Q: What does DFT (r2SCAN) give for YRuIr [Imma]?
A: The unit cell volume is 213.4 Å³ and the number of formula units Z is 4.

Task: estimate the EAM (force field) result for Mg1 Ti3 [Pm3̄m, No. 221].
Answer: cell volume V (Z = 1) 76.16 Å³ and volume per atom 19.04 Å³